DFT results

RPBE gives the (112) surface of CoNi3 (space group I4/mmm, #139) an Ead of O using RPBE of 0.22 eV.